DFT results

Calculations on Sr₂GeS₄ in P2₁/m with r2SCAN and r2SCAN+rVV10 (remark: has imaginary modes) yield an ion-clamped dielectric constant of 4.64, an index of refraction (n) of 2.15, a birefringence magnitude of 0.016, a R (below E_g) of 0.134, an electronic polarizability of 22.7 Å³ per formula unit and a largest ω_LO among the polar modes of 438 cm^-1.
Calculations on α-cobalt iodide with DFT-HSE06 yield an ion-clamped dielectric constant of 5.08, an index of refraction (n) of 2.25, a birefringence magnitude of 0.250, a R (below E_g) of 0.148 and an electronic polarizability of 12.9 Å³ per formula unit.
Calculations on AgTaO₂(SeO₃) in Pbcm with DFT-HSE06 yield an ion-clamped dielectric constant of 4.02, an index of refraction (n) of 2.01, a birefringence magnitude of 0.087, a R (below E_g) of 0.112 and an electronic polarizability of 13.7 Å³ per formula unit.
Calculations on the yttrium gold fluoride Y₂Au₅F₂₁ in P2/c with DFT-r2SCAN (remark: has imaginary modes) yield an ion-clamped dielectric constant of 2.66, a phonon contribution to the static permittivity of 3.04, an index of refraction (n) of 1.63, a birefringence magnitude of 0.077, a R (below E_g) of 0.057 and an electronic polarizability of 36.1 Å³ per formula unit.
Calculations on NH4BAsO4F in Cc with DFT-HSE06 yield an ion-clamped dielectric constant of 2.46, an index of refraction (n) of 1.57, a birefringence magnitude of 0.032, a R (below E_g) of 0.049 and an electronic polarizability of 8.67 Å³ per formula unit.
Calculations on CuGaSnSe4 in I-4 with DFT-HSE06 yield an ion-clamped dielectric constant of 7.88, an index of refraction (n) of 2.81, a birefringence magnitude of 0.045, a R (below E_g) of 0.225 and an electronic polarizability of 28.6 Å³ per formula unit.
With r2SCAN+U and HSE06, we obtain for CoTeO₄ in P2₁/c an ion-clamped dielectric constant of 4.36, a phonon contribution to the static permittivity of 7.45, an index of refraction (n) of 2.09, a birefringence magnitude of 0.094, a R (below E_g) of 0.124 and an electronic polarizability of 8.49 Å³ per formula unit.
Calculations on MnH₂C₆O₄S in C2/c with r2SCAN+rVV10 and HSE06 yield an ion-clamped dielectric constant of 3.00, a phonon contribution to the static permittivity of 1.63, an index of refraction (n) of 1.73, a birefringence magnitude of 0.344, a R (below E_g) of 0.072 and an electronic polarizability of 16.2 Å³ per formula unit.
With DFT-HSE06, we obtain for the strontium calcium nitride SrCa₂N₂ in P-3m1 an ion-clamped dielectric constant of 5.16, an index of refraction (n) of 2.27, a birefringence magnitude of 0.069, a R (below E_g) of 0.151 and an electronic polarizability of 12.8 Å³ per formula unit.
Calculations on NaMnBi intermetallic in P4/nmm with DFT-HSE06 yield an ion-clamped dielectric constant of 10.1, an index of refraction (n) of 3.19, a birefringence magnitude of 0.411, a R (below E_g) of 0.273 and an electronic polarizability of 13.9 Å³ per formula unit.
With DFT-HSE06, we obtain for BaAlF5 in P212121 an ion-clamped dielectric constant of 2.16, an index of refraction (n) of 1.47, a birefringence magnitude of 0.014, a R (below E_g) of 0.036 and an electronic polarizability of 6.26 Å³ per formula unit.
Calculations on the lead titanium oxide Pb₂TiO₄ in Pnma with DFT-r2SCAN (remark: has imaginary modes) yield an ion-clamped dielectric constant of 4.80, an index of refraction (n) of 2.19, a birefringence magnitude of 0.108, a R (below E_g) of 0.139, an electronic polarizability of 16.6 Å³ per formula unit and a largest ω_LO among the polar modes of 757 cm^-1.